r2SCAN+rVV10 run on Tl2YUS4 (space group P2/m) finished: b-axis hole effective mass = 0.24 m₀, effective mass of holes in the [101] direction = 16 m₀
r2SCAN meta-GGA run on RbYHg2F8 (space group C2/m, no. 12) finished: effective mass of holes in the [10−1] direction = 2.7 m₀, b-axis hole effective mass = 17 m₀, hole eff. mass (21° from [101]) = 18 m₀
r2SCAN+U+rVV10 run on MnZrCl6 (space group R-3, no. 148) finished: effective mass of holes in the a–b plane = 3.7 m₀, m_h* (∥ c) = 18 m₀
r2SCAN meta-GGA run on ScGaO3 (space group C2/c, no. 15) finished: effective hole mass along a direction 27° from the a axis = 1.2 m₀, hole effective mass at 27° from the c* axis = 4.5 m₀, b-axis hole effective mass = 5.1 m₀
r2SCAN+U run on AgFe(CO3)2 (space group R-3, no. 148) finished: effective mass of holes in the a–b plane = 6.0 m₀, m_h* (∥ c) = 6.1 m₀
r2SCAN+rVV10 run on K5AuP2 (space group P6_3/mmc, no. 194) finished: effective mass of holes in the a–b plane = 2.6 m₀, m_h* (∥ c) = 9.3 m₀
r2SCAN meta-GGA run on Cs3Ba2NpO6 (space group C2/m, no. 12) finished: effective mass of holes in the [101] direction = 12 m₀, hole eff. mass (4° from [10−1]) = 34 m₀
r2SCAN+U+rVV10 run on CsVBr3 (space group P6_3/mmc, no. 194) finished: effective mass of holes in the a–b plane = 11 m₀, m_h* (∥ c) = 5.2 m₀
r2SCAN meta-GGA run on Cu17Mg7O24 (space group Pmm2, no. 25) finished: m_h* (∥ c) = 1.5 m₀, hole mass along the a-axis = 2.0 m₀, b-axis hole effective mass = 5.0 m₀
r2SCAN meta-GGA run on Ba2LaNbO6 (space group I4/m, no. 87) finished: effective mass of holes in the a–b plane = 2.0 m₀, m_h* (∥ c) = 4.9 m₀
r2SCAN meta-GGA run on MgCoCrS4 (space group Imma, no. 74) finished: b-axis hole effective mass = 2.2 m₀, hole mass along the a-axis = 8.4 m₀, m_h* (∥ c) = 8.8 m₀
r2SCAN+rVV10 run on C11H21AlO6 (space group P-1, no. 2) finished: effective hole mass along a direction 4° from the a axis = 4.0 m₀, effective mass of holes at 14° to the ac-plane normal = 38 m₀
r2SCAN+rVV10 run on Li3ScBr6 (lithium scandium bromide) (space group C2, no. 5) finished: hole effective mass at 15° from the c* axis = 1.4 m₀, b-axis hole effective mass = 2.3 m₀, effective hole mass along a direction 15° from the a axis = 2.4 m₀
r2SCAN+rVV10 run on InAlSe3 (space group P6_1, no. 169) finished: effective mass of holes in the a–b plane = 4.2 m₀, m_h* (∥ c) = 0.75 m₀
r2SCAN+rVV10 run on (NH4)2ReF6 (space group P-3m1, no. 164) finished: effective mass of holes in the a–b plane = 20 m₀
r2SCAN+U run on Cs2UOI5 (space group I4mm, no. 107) finished: effective mass of holes in the a–b plane = 1.5 m₀, m_h* (∥ c) = 1.1 m₀
r2SCAN+U+rVV10 run on KCaTiBr6 (space group C2/c, no. 15) finished: effective hole mass along a direction 5° from the a axis = 5.0 m₀, b-axis hole effective mass = 14 m₀, hole effective mass at 5° from the c* axis = 21 m₀
r2SCAN meta-GGA run on PaVO4F (space group C2/m, no. 12) finished: b-axis hole effective mass = 3.5 m₀, effective hole mass along a direction 5° from the a axis = 26 m₀
r2SCAN+rVV10 run on Nb3TeI3Cl4 (space group P3m1) finished: effective mass of holes in the a–b plane = 12 m₀, m_h* (∥ c) = 10 m₀
r2SCAN+rVV10 run on C18H17FO4 (space group P-1, no. 2) finished: hole eff. mass (3° from [1−10]) = 2.0 m₀, hole eff. mass (15° from [110]) = 8.6 m₀, hole effective mass at 14° from the c* axis = 20 m₀
r2SCAN+rVV10 run on YNpCl6 (space group C2, no. 5) finished: effective hole mass along a direction 11° from the a axis = 28 m₀
r2SCAN+rVV10 run on Tl2HgSnTe4 (space group I-42m, no. 121) finished: effective mass of holes in the a–b plane = 0.31 m₀, m_h* (∥ c) = 1.2 m₀
r2SCAN+rVV10 run on C6H16Br4Cu2N2 (space group P21/c) finished: m_h at 4° to [001] = 4.7 m₀, b-axis hole effective mass = 20 m₀, hole effective mass m_h* at 4° from the (100) normal = 43 m₀
r2SCAN+rVV10 run on CsRb2NbTe4 (space group I-42m, no. 121) finished: effective mass of holes in the a–b plane = 1.1 m₀, m_h* (∥ c) = 1.0 m₀